PET-OMat-S+D3(BJ) (machine-learned potential) run on Ca2MgSe3 in Immm finished: conventional cell volume = 283.1 Å³, number of atoms in the cell = 12
DFT-PBE run on InGa3O6 in Cm finished: conventional cell volume = 236.3 Å³, number of formula units Z = 2
r2SCAN+rVV10 run on copper tin phosphide CuSnP in C2/m, #12 finished: conventional cell volume (12 atoms) = 246.1 Å³
vdW-DF3-opt2 run on copper chromium oxide CuCrO₂ in R-3m, #166 finished: conventional cell volume (hexagonal axes) = 128.8 Å³, number of atoms in the cell = 12
r2SCAN+rVV10 run on strontium arsenide SrAs in P-6m2, #187 finished: conventional cell volume (Z = 2) = 122.6 Å³
DFT-r2SCAN run on Cr-Ni-Pd compound Cr₃Ni₃Pd in P6₃/mmc, #194 finished: conventional cell volume = 175.4 Å³, number of formula units Z = 2
DFT-r2SCAN run on Sc-Pd-Zn-Au compound Sc₂Pd₂ZnAu in Amm2, #38 finished: conventional cell volume = 204.9 Å³, number of atoms in the cell = 12
WC run on Ni₂Nb₂Si₃Ge in P4mm, #99 finished: conventional cell volume (8 atoms) = 109.0 Å³, volume per atom = 13.63 Å³